Computed values

* cubic Fe13Ir3 (space group Pm-3m): the RPA on formation and cohesion (on r²SCAN's orbitals) ACFDT-RPA formation energy -0.076 eV per atom, cohesive energy in the random-phase approximation 4.86 eV per atom
* tetragonal Cu2LaSn2 (space group P4/nmm): the RPA on formation and cohesion (on r²SCAN's orbitals) (remark: from white Sn) ACFDT-RPA formation energy -0.55 eV per atom
* hexagonal SnTi2 (space group P6_3/mmc): the RPA on formation and cohesion (on r²SCAN's orbitals) (remark: from hcp Ti and white Sn) ACFDT-RPA formation energy -0.41 eV per atom
* Heusler Co2FeSn: the RPA on formation and cohesion (on r²SCAN's orbitals) (remark: from ferromagnetic hcp Co and white Sn) ACFDT-RPA formation energy -0.071 eV per atom
* hexagonal C2Hf3Si (space group P6_3/mmc): the RPA on formation and cohesion (on r²SCAN's orbitals) ACFDT-RPA formation energy -0.92 eV per atom, cohesive energy in the random-phase approximation 7.20 eV per atom
* orthorhombic Ga2La3P (space group Cmmm): the RPA on formation and cohesion (on r²SCAN's orbitals) ACFDT-RPA formation energy -0.93 eV per atom